Computed values

Compound & Space group & Functional & Result \\
\hline
orthorhombic BaBiO$_2$Cl & Cmcm & PET-MAD-S 1.6 (machine-learned potential) & unit cell volume 441.0 Å³; number of atoms in the cell 20; volume per atom 22.05 Å³ \\
orthorhombic Ba$_2$ZnP$_2$ & Ibam & WC & cell volume V (Z = 4) 555.3 Å³; volume per atom 27.77 Å³ \\